First-principles data

Q: What does DFT-r2SCAN give for ZnBe2Te3 in Cc?
A: The elastic stiffness C46 is -9.2 GPa.

Task: estimate the r2SCAN+rVV10 result for cubic (H<sub>3</sub>O)SbF<sub>6</sub> in I2<sub>1</sub>3, cubic.
Answer: elastic stiffness C11 38.1 GPa, elastic stiffness C12 20.0 GPa and elastic stiffness C44 15.5 GPa

Q: What does DFT-r2SCAN give for Nb4MoRu3 in Pmmm?
A: The elastic stiffness C44 is 93.4 GPa, the elastic stiffness C55 is 83.6 GPa and the elastic stiffness C66 is 76.2 GPa.

Task: estimate the DFT-r2SCAN result for IrCuZn2 in P4/mmm.
Answer: elastic stiffness C11 254 GPa, elastic stiffness C12 138 GPa, elastic stiffness C13 160 GPa, elastic stiffness C33 233 GPa, elastic stiffness C44 107 GPa and elastic stiffness C66 97.3 GPa

Task: estimate the r2SCAN+rVV10 result for monoclinic CdZn<sub>2</sub>Te<sub>3</sub> in Cc, monoclinic.
Answer: elastic stiffness C46 -7.1 GPa

Task: estimate the r2SCAN+U result for rhombohedral AgFe<sub>3</sub>(SO<sub>4</sub>)<sub>2</sub>(OH)<sub>6</sub> in R-3m, rhombohedral.
Answer: elastic stiffness C11 145 GPa, elastic stiffness C12 45.9 GPa, elastic stiffness C13 37.5 GPa, elastic stiffness C33 79.0 GPa, elastic stiffness C44 35.3 GPa and elastic stiffness C14 1.4 GPa

Q: What does DFT-r2SCAN give for monoclinic Sr<sub>2</sub>Pd<sub>3</sub>O<sub>8</sub> in C2/m, monoclinic?
A: The elastic stiffness C11 is 166 GPa, the elastic stiffness C12 is 77.0 GPa, the elastic stiffness C13 is 90.9 GPa, the elastic stiffness C22 is 193 GPa, the elastic stiffness C23 is 102 GPa and the elastic stiffness C33 is 197 GPa.

Task: estimate the DFT-r2SCAN result for triclinic LaBi<sub>6</sub>O<sub>4</sub>(PO<sub>4</sub>)<sub>4</sub> in P-1, triclinic.
Answer: elastic stiffness C45 1.7 GPa, elastic stiffness C46 3.3 GPa and elastic stiffness C56 1.5 GPa

Q: What does DFT-r2SCAN give for monoclinic Dy<sub>3</sub>Sc<sub>2</sub>S<sub>7</sub> in C2/m, monoclinic?
A: The elastic stiffness C44 is 39.7 GPa, the elastic stiffness C55 is 39.7 GPa, the elastic stiffness C66 is 65.1 GPa, the elastic stiffness C15 is -4.2 GPa, the elastic stiffness C25 is -1.3 GPa and the elastic stiffness C35 is 0.9 GPa.

Task: estimate the r2SCAN+rVV10 result for rhombohedral Ba<sub>8</sub>Ag<sub>3</sub>Au in R-3m, rhombohedral.
Answer: elastic stiffness C11 21.3 GPa, elastic stiffness C12 9.5 GPa, elastic stiffness C13 8.3 GPa, elastic stiffness C33 15.5 GPa, elastic stiffness C44 6.0 GPa and elastic stiffness C14 0.8 GPa

Q: What does r2SCAN+rVV10 give for monoclinic Sr<sub>12</sub>P<sub>5</sub>N<sub>2</sub> in C2/m, monoclinic?
A: The elastic stiffness C44 is 10.3 GPa, the elastic stiffness C55 is 23.9 GPa, the elastic stiffness C66 is 16.6 GPa, the elastic stiffness C15 is -2.3 GPa, the elastic stiffness C25 is 0.1 GPa and the elastic stiffness C35 is 2.3 GPa.

Q: What does r2SCAN+rVV10 give for triclinic CuIn<sub>3</sub>Se<sub>5</sub> in P1, triclinic?
A: The elastic stiffness C11 is 50.3 GPa, the elastic stiffness C12 is 32.7 GPa, the elastic stiffness C13 is 29.5 GPa, the elastic stiffness C22 is 64.9 GPa, the elastic stiffness C23 is 20.6 GPa and the elastic stiffness C33 is 62.0 GPa.

Q: What does DFT-r2SCAN give for monoclinic PdAu<sub>4</sub>Zn in C2/m, monoclinic?
A: The elastic stiffness C11 is 191 GPa, the elastic stiffness C12 is 142 GPa, the elastic stiffness C13 is 129 GPa, the elastic stiffness C22 is 159 GPa, the elastic stiffness C23 is 144 GPa and the elastic stiffness C33 is 209 GPa.

Q: What does DFT-r2SCAN give for cubic Cu<sub>2</sub>TiAl in Fm-3m, cubic?
A: The elastic stiffness C11 is 192 GPa, the elastic stiffness C12 is 129 GPa and the elastic stiffness C44 is 111 GPa.

Task: estimate the DFT-r2SCAN result for monoclinic Pd<sub>4</sub>AuBi in C2/m, monoclinic.
Answer: elastic stiffness C44 28.7 GPa, elastic stiffness C55 20.9 GPa, elastic stiffness C66 31.2 GPa, elastic stiffness C15 12.1 GPa, elastic stiffness C25 -15.3 GPa and elastic stiffness C35 -5.9 GPa

Task: estimate the DFT-r2SCAN result for orthorhombic Ti<sub>6</sub>TaZn<sub>5</sub> in Immm, orthorhombic.
Answer: elastic stiffness C11 231 GPa, elastic stiffness C12 107 GPa, elastic stiffness C13 34.9 GPa, elastic stiffness C22 158 GPa, elastic stiffness C23 105 GPa and elastic stiffness C33 229 GPa